Calculations on ScHf6Pt7Ge7 (R3) with r2SCAN yield a magnetic moment of 0.00 μB/formula unit. Calculations on KCaFe4P4 (P4/mmm) with PBEsol yield a magnetic moment of 0.00 μB/formula unit. Calculations on MgZn2O3 (Immm) with r2SCAN yield a net magnetic moment per formula unit of 0.00 μB. With r2SCAN, we obtain for Sr2CuSi2O7 (P-421m) a total spin moment of 0.00 μB per formula unit. With r2SCAN, we obtain for Sc2In2N (R-3m) a net magnetic moment per formula unit of 0.00 μB. With r2SCAN+rVV10, we obtain for disodium peroxide (P4/mbm) a total magnetic moment of 0.00 μB per formula unit. Calculations on Tb6MgO6Cl8 (P-4m2) with r2SCAN+rVV10 (remark: 4f moments left out) yield a net moment of 0.00 μB per formula unit. With r2SCAN, we obtain for Pt3In2S2 (R-3m) a total spin moment per formula unit of 0.00 μB. Calculations on Cs2CrCl6 (Fm-3m) with r2SCAN+U (remark: the magnetic order is undecided) yield a total spin moment of 2.00 μB per formula unit. With PBEsol, we obtain for FeCuC5N6O (I4mm) (remark: other calculations of this phase find no net moment) a net magnetic moment of 1.00 μB/formula unit. With LDA, we obtain for Pt7Ni4 (P-1) a net moment of 4.79 μB/formula unit. Calculations on URu2Si2 (I4/mmm) with HSE06 (remark: not the ground state) yield a net magnetic moment per formula unit of 2.45 μB. Calculations on ZnPbBiAs (R3m) with r2SCAN+rVV10 yield a net magnetic moment of 0.00 μB per formula unit. With r2SCAN, we obtain for Sc14ZrAl (Amm2) a magnetic moment of 1.42 μB per formula unit. With r2SCAN, we obtain for KInO2 (R-3m) a total spin moment of 0.00 μB/formula unit. With r2SCAN+rVV10, we obtain for RaBa2Ac2Sb2Se2S (R3m) a total spin moment of 0.00 μB/formula unit. Calculations on MoFePt4 (C2/m) with r2SCAN yield a magnetic moment of 0.00 μB per formula unit. With r2SCAN, we obtain for CrSbS2 (R-3m) a magnetic moment of 0.00 μB/formula unit. Calculations on gallium monoarsenide (P42/mnm) with HSE06 yield a net magnetic moment per formula unit of 0.00 μB. With PBE+U, we obtain for InCr3O6 (R3) a net magnetic moment of 9.0 μB/formula unit. With r2SCAN, we obtain for HfNi3H4 (R3m) a net magnetic moment per formula unit of 0.00 μB. With r2SCAN, we obtain for antiperovskite tetramanganese nitride a magnetic moment of 14.10 μB per formula unit. With HSE06, we obtain for PbLa2Te4 (I-42d) a total spin moment per formula unit of 0.00 μB. Calculations on Ti2CoNi (Pm-3m) with r2SCAN yield a net magnetic moment of 0.46 μB per formula unit.